Compound & Space group & Method & Total spin moment [μB per formula unit] \\
\hline
BiSc₂Se₅ & R3̄m, rhombohedral & r2SCAN+rVV10 & 0.00 \\